DFT results

Compound, Symmetry, Functional, Remark, ν_VRH, "Speed of sound (longitudinal, polycrystalline) [km s⁻¹]", Transverse acoustic velocity v_T in polycrystalline form [km s⁻¹], Debye temperature from elastic constants [K]
AlAsO4, F-43m, PBEsol+U, -, 0.366, 8.056, 3.698, 456.4
calcium indate (CaIn₂O₄), Fd3̄m, LDA, -, 0.372, 5.834, 2.631, 366.3
Yb2PdPtSb2, P-4m2, PBEsol, -, 0.320, 3.627, 1.864, 218.4
NbMn₂Fe, P4/mmm, r2SCAN, doubtful: it relaxed to a cell whose proportions differ from the given one's by over 8%, 0.331, 4.765, 2.397, 329.5